{"formula": "PtSeBr2", "sg": "P-1", "xc": "r2SCAN+rVV10", "E_hull [meV atom⁻¹]": 59, "cohesion energy [eV atom⁻¹]": 3.25, "crystal density [g/cm^3]": 7.04, "heat of formation with spin-orbit effects included [eV atom⁻¹]": -0.286}
{"formula": "Ga3Au4MgBa2", "sg": "P-4m2, tetragonal", "xc": "r²SCAN", "crystal density [g/cm^3]": 9.23}
{"formula": "Fe54Ni18B10P18 glass (at.%)", "xc": "r²SCAN", "remark": "a learned potential made the glass", "harmonic specific heat at 100 K [J/(g K)]": 0.246, "harmonic specific heat at 150 K [J/(g K)]": 0.344, "harmonic specific heat at 200 K [J/(g K)]": 0.402, "harmonic specific heat at 250 K [J/(g K)]": 0.438, "harmonic specific heat at 300 K [J/(g K)]": 0.461, "harmonic specific heat at 400 K [J/(g K)]": 0.487}
{"formula": "HgMgS (6.25% Hg)/ZnSe interface, coherently strained to (001)-oriented ZnSe", "xc": "HSE06 with spin–orbit coupling", "conduction-band edge of ZnSe above that of Hg0.0625Mg0.9375S [eV]": -0.145, "valence-band edge of Hg0.0625Mg0.9375S above that of ZnSe [eV]": -1.339, "calculated bandgap of Hg0.0625Mg0.9375S [eV]": 3.808, "calculated bandgap of ZnSe [eV]": 2.323}
{"formula": "ordered Ga0.875Al0.125Sb", "sg": "F-43m, cubic", "case": "at 300 K", "xc": "r2SCAN+rVV10", "Λ_median of heat-carrying phonons [nm]": 660, "median group velocity of heat-carrying phonons [km s⁻¹]": 2.3, "κ-weighted median phonon relaxation time [ps]": 390}
{"formula": "KTiW3Si8N16", "sg": "P63/mmc", "xc": "r²SCAN", "bulk modulus K [GPa]": 101}
{"formula": "IrCo3Y2P4", "sg": "P-4m2, tetragonal", "xc": "r²SCAN", "number of 4d electrons per yttrium atom in filled states": 2.3, "EF-referenced center of mass of the occupied Y 4d partial DOS [eV]": -3.52, "number of 3d electrons per cobalt atom in filled states": 8.0, "EF-referenced center of mass of the occupied Co 3d partial DOS [eV]": -2.20, "number of 5d electrons per iridium atom in filled states": 7.9, "EF-referenced center of mass of the occupied Ir 5d partial DOS [eV]": -3.81}
{"formula": "SrZnNiP2O8", "sg": "P-1, triclinic", "xc": "r2SCAN+U", "root-mean-square displacement of strontium atoms along a at 298 K [Å]": 0.101, "root-mean-square displacement of strontium atoms along b at 298 K [Å]": 0.088, "square root of the c-axis mean-square displacement (MSD) of Sr at 298 K [Å]": 0.083, "root-mean-square displacement of zinc atoms along a at 298 K [Å]": 0.077, "root-mean-square displacement of zinc atoms along b at 298 K [Å]": 0.106, "square root of the c-axis mean-square displacement (MSD) of Zn at 298 K [Å]": 0.100}
{"formula": "HfCaLi2F8", "sg": "I-4, tetragonal", "case": "electron transport", "xc": "r2SCAN with spin–orbit coupling", "remark": "The electrons are so heavy that they may hop rather than move in bands, which the calculation assumes", "maximum power factor divided by relaxation time at 300 K [×10¹⁰ W/(m K² s)]": 2.3, "maximum power factor divided by relaxation time at 600 K [×10¹⁰ W/(m K² s)]": 1.3, "maximum power factor divided by relaxation time at 900 K [×10¹⁰ W/(m K² s)]": 0.92}
{"formula": "Ga3P2Sb", "sg": "I-4m2, tetragonal", "case": "at 6 GPa", "xc": "PET-MAD-S 1.6+D3(BJ) (machine-learned potential)", "orientation-averaged phonon thermal conductivity at 300 K [W/m-K]": 26.38, "κph(300 K) perpendicular to the c axis [W/m-K]": 30.34, "isotopically pure lattice thermal conductivity κ_pure at 300 K, averaged over x, y and z [W/m-K]": 27.52}
{"formula": "La2InGaSe5", "sg": "Cmc21", "xc": "r2SCAN+rVV10", "crystal density [g/cm^3]": 5.63}
{"formula": "PtTa5", "sg": "C2/m, monoclinic", "case": "+1.5% biaxial strain in the (100) plane, other dimensions held", "xc": "HSE", "near-Fermi-level density of states (DOS, window half-width ≈ 0.2 eV) [states/eV per atom]": 0.512, "strain energy [meV atom⁻¹]": 11.95, "avg. in-plane stress (+ = tension) [GPa]": 7.023}
{"formula": "Na3GaH2P2O9", "sg": "C2/m, monoclinic", "xc": "r²SCAN", "minimum hydrogen–oxygen bond distance d_min [Å]": 0.97, "minimum phosphorus–oxygen bond distance d_min [Å]": 1.51, "minimum gallium–oxygen bond distance d_min [Å]": 1.93, "minimum sodium–oxygen bond distance d_min [Å]": 2.18}
{"formula": "Sc4C3", "sg": "I-43d, cubic", "case": "hole-type charge carriers", "xc": "r2SCAN with spin–orbit coupling", "remark": "The undoped crystal's own electrons and holes change the coefficient by 10 μV/K or more up to 10¹⁸ per cm³ at 600 K and up to 10¹⁹ at 900 K, and the second set's often at heavier doping and lower temperature too. Those values hang on the gap, and on giving electrons and holes the same relaxation time. r2SCAN usually makes a gap too narrow. HSE06 gives these bands a gap of 1.01 eV", "maximum power factor divided by relaxation time at 300 K [×10¹⁰ W/(m K² s)]": 6.6, "maximum power factor divided by relaxation time at 600 K [×10¹⁰ W/(m K² s)]": 18, "maximum power factor divided by relaxation time at 900 K [×10¹⁰ W/(m K² s)]": 31}
{"formula": "RhSF", "sg": "P3m1, trigonal", "xc": "r²SCAN", "remark": "signs depend on the cell's orientation", "SHG tensor component d22 [pm/V]": 59.0, "SHG tensor component d31 [pm/V]": 26.6, "SHG tensor component d33 [pm/V]": -19.6}
{"formula": "V2SnSrO8", "sg": "C2/c, monoclinic", "xc": "r²SCAN", "conduction-band effective mass along b [m0]": 1.6, "electron effective mass along a direction 3° from [001] [m0]": 3.6, "electron mass in a direction 3° away from the perpendicular to the b–c plane [m0]": 21}
{"formula": "MoO2Cl2·H2O", "sg": "Pmn21", "case": "electrons", "xc": "r2SCAN with spin–orbit coupling", "Seebeck coefficient α for a doping density of 1e+18/cm³ at 900 K [μV/K]": -815, "Seebeck coefficient α for a doping density of 1e+19/cm³ at 900 K [μV/K]": -616, "Seebeck coefficient α for a doping density of 1e+20/cm³ at 900 K [μV/K]": -418, "Seebeck coefficient α for a doping density of 1e+21/cm³ at 900 K [μV/K]": -214}
{"formula": "ThBi2Ba3O9", "sg": "P-3m1, trigonal", "xc": "r²SCAN", "number of 6d electrons per thorium atom in filled states": 1.6, "EF-referenced center of mass of the occupied Th 6d partial DOS [eV]": -4.47, "number of 5f electrons per thorium atom in filled states": 0.8, "EF-referenced center of mass of the occupied Th 5f partial DOS [eV]": -3.48, "number of 2p electrons per oxygen atom in filled states": 5.0, "EF-referenced center of mass of the occupied O 2p partial DOS [eV]": -3.65}
{"formula": "dicalcium magnesium disilicate", "sg": "P-421m, tetragonal", "lab value": "a = 7.843, c = 5.01 Å (melilite, 298 K, X-ray diffraction)", "xc": "revPBE", "unit cell dimension a [Å]": 7.969, "unit-cell parameter c [Å]": 5.113}
{"formula": "CaLa4Se5", "sg": "I4/m", "xc": "r2SCAN+rVV10", "unscreened Drude ħω_p [eV]": 4.15, "minimum Drude plasma frequency over polarization directions [eV]": 3.86, "first (lowest) plasmon energy [eV]": 11.28, "fraction of incident sunlight absorbed by an opaque specimen [%]": 49, "daylight transmittance of a 10 nm film [%]": 72, "energy width ΔE of the hyperbolic window [eV]": 0.00}
{"formula": "Ni4Ca7Si13", "sg": "P4/m, tetragonal", "xc": "r²SCAN", "minimum nickel–silicon bond distance d_min [Å]": 2.29, "closest Si–Si contact distance [Å]": 2.38, "minimum calcium–silicon bond distance d_min [Å]": 2.91}
{"formula": "ZrCu2S3", "sg": "C2/m, monoclinic", "case": "(100) surface, 9.1 Å film", "xc": "HSE06+BSE", "Eb (lowest direct exciton) [eV]": 0.694, "lowest dipole-allowed exciton energy [eV]": 1.422}
{"formula": "Mn2Te3O8", "sg": "C2/c, monoclinic", "xc": "r2SCAN+U", "average frequency weighted by the Mn partial VDOS [cm⁻¹]": 190, "average frequency weighted by the Te partial VDOS [cm⁻¹]": 178, "average frequency weighted by the O partial VDOS [cm⁻¹]": 413}
{"formula": "Co2EuAs2", "sg": "I4/mmm, tetragonal", "case": "dilute solid solution of copper", "xc": "r²SCAN", "remark": "it replaces Co; with a chemical potential of -0.12 eV for the replaced atom", "ΔH_sol (elemental solute reference) [eV]": 0.18}